Computed values

compound	space group	system	functional	remark	result	observed
Ba2AgPtO6	I4/m, tetragonal	-	r²SCAN	-	mean phonon frequency 250 cm-1; Debye temperature of the mean phonon frequency 480 K; widest phonon gap 32 cm-1; zero point energy 46.5 meV/atom; isochoric specific heat at 298 K 0.318 J/(g K)	-
Au3In2Sn	P21/m, monoclinic	-	r²SCAN	-	states at the Fermi level 0.36 per eV per atom	-
BaTe4O9	C2/c, monoclinic	-	revPBE	-	static dielectric constant 19.5	BaTe4O9 (monoclinic): static permittivity = 17.5 (ceramic, microwave)
La2AuO4	I4/mmm, tetragonal	-	r²SCAN	-	field gradient Vzz (La) 5.66 ×10²¹ V/m²; field gradient's asymmetry (La) 0.00; quadrupole coupling size (La) 28.2 MHz; highest NQR line (La) 6.04 MHz	-
ZnSe2O5	Pbcn, orthorhombic	-	r²SCAN	-	strongest infrared line 703 cm-1; strongest infrared line's intensity 960 km/mol; total infrared intensity 5285 km/mol; highest polar longitudinal frequency 895 cm-1	-
CaCoFeF6	P42nm, tetragonal	-	HSE06	-	sizes of the largest moments within atomic spheres (Fe) 3.48 μB; sizes of the largest moments within atomic spheres (Co) 2.65 μB	-
SnGe2SSe5	Cm, monoclinic	+2.4% biaxial strain in (001), no Poisson relaxation	AK13	-	calculated smallest direct gap 1.236 eV	-
stillwellite-type SrBAsO5	-	-	r²SCAN	-	energy above hull 0.0 meV/atom; cohesive energy 5.53 eV/atom; density 4.21 g/cm³	-
V4InAlN2	P-6m2	-	r²SCAN	-	calculated band gap 0.00 eV	-
Rb3Np2O5F2	Cmmm, orthorhombic	-	r2SCAN+U	-	energy above hull 53 meV/atom; density 6.41 g/cm³	-
Zr5Si2Te	I4/mcm, tetragonal	-	r²SCAN	-	states at Fermi level with spin-orbit coupling 0.65 per eV per atom	-
Mn2Ni3Ge	P63/mmc, hexagonal	-	GGA-PBEsol	-	magnetic moment 1.38 μB/atom	-
Sr2Rh4ZnSb3	P-4m2	-	r²SCAN	-	resistivity times mean free path along worst axis 23.4 ×10⁻¹⁶ Ω m²	-
PdPt5P	P4/mmm, tetragonal	-	r²SCAN	-	states at the Fermi level 0.74 per eV per atom	-
BaMn(SO4)2	P321, trigonal	-	r2SCAN+U shifted to the HSE06 gap	-	refractive index at 589 nm (across c) 1.63; refractive index at 589 nm (along c) 1.64	-
Y2MgNi4Ga3	P-4m2, tetragonal	-	r²SCAN	-	volume 16.4 Å³/atom	-
YSc2B6	P6/mmm	-	r²SCAN	-	volume 10.8 Å³/atom	-
2H-Ge	-	antimony at a substitutional site (Sb_{Ge})	r2SCAN with HSE06 band edges	further charges may be stable	transition level above valence band (+1/0) 0.38 eV; transition level below conduction band (+1/0) 0.01 eV	Ge (Fd-3m): defect level below the conduction band = 0.01 eV (for Sb, 298 K, donor); Ge (phase not stated): defect level below the conduction band = 9.6 meV (for Sb, 9 K, donor, optical absorption)
glassy 55.6SiO2·37.4SrO·7Al2O3	-	-	r2SCAN+rVV10	a learned potential made the glass; this method failed its lab check; its conductivities tend to be low	Allen-Feldman thermal conductivity at 300 K 0.635 W/(m K); thermal diffusivity at 300 K 0.340 mm²/s	-
K2NiAs2	Cmcm, orthorhombic	calculated at 300 K	r2SCAN+rVV10	-	lattice thermal conductivity 1.1 W/(m K); isotopically pure lattice thermal conductivity 1.1 W/(m K); lattice thermal conductivity in 100 nm grains 0.90 W/(m K); lattice thermal diffusivity 0.73 mm²/s; isochoric heat capacity 1.55 MJ/(m³ K); heat capacity weighted anharmonic linewidth percent of frequency 4.1	-
RhPdCuAl	F-43m	at 3 GPa	HSE06	-	lowest optical phonon at the zone centre (negative if imaginary) 186.7 cm⁻¹	-
Cs2Mn(CO3)2	R-3m, rhombohedral	-	r2SCAN+U	-	formation energy -1.87 eV/atom	-
glassy Ge22Sb39Te39	-	-	r2SCAN+rVV10	a learned potential made the glass; this method failed its lab check; its conductivities tend to be low	Allen-Feldman thermal conductivity (600 K) 0.158 W/(m K)	-
RbLiTiF6	P312	-	r²SCAN	doubtful	hole mass (harmonic mean over directions) 6.446 m_e	-
PdP4F12	I-43m	-	HSE06	-	calculated least direct gap 5.99 eV; calculated band gap with spin-orbit coupling 5.98 eV	-
Ca3Ir3Si8	F-43m, cubic	-	r²SCAN	-	volume 17.6 Å³/atom	-
glassy 40PbO·60TeO2	-	-	r2SCAN+rVV10	a learned potential made the glass; this method failed its lab check; its conductivities tend to be low	Allen-Feldman thermal conductivity (100 K) 0.247 W/(m K); Allen-Feldman thermal conductivity (150 K) 0.303 W/(m K); Allen-Feldman thermal conductivity (200 K) 0.342 W/(m K); Allen-Feldman thermal conductivity (250 K) 0.370 W/(m K); Allen-Feldman thermal conductivity (400 K) 0.414 W/(m K); Allen-Feldman thermal conductivity (500 K) 0.428 W/(m K)	-
Ba2LaCu2NbO8	I4/mcm, tetragonal	-	r2SCAN+U	-	largest spin moment within a sphere 0.59 μB; mean spin splitting in the top 1 eV of filled states 0.001 eV; mean spin splitting in the bottom 1 eV of empty states 0.00 eV; best other order less best altermagnet 0.0 meV per magnetic atom	-
Pb2Cu(AsO4)2	C2/m	-	r²SCAN	-	sizes of spin moments (with spin-orbit coupling, Cu) 0.67 μB	-
BaAuSn2	C2/c	-	r²SCAN	-	mean Bader charge (Ba) 1.27 e; mean Bader charge (Au) -1.03 e; mean Bader charge (Sn) -0.12 e	-
ordered Hf0.875Zr0.125O2	P1, triclinic	niobium substitutional on hafnium (Nb_{Hf}), 1a (0.02, 0.02, 0.5)	r2SCAN with HSE06 band edges	-	unpaired electrons (charge +1) 0.00; unpaired electrons (charge 0) 1; unpaired electrons (charge -1) 2	-
Cs2GeF6	Fm-3m, cubic	-	r²SCAN	-	electrons per atom (filled shells, F 2p) 5.7; band centre from the valence band top (filled shells, F 2p) -1.13 eV	-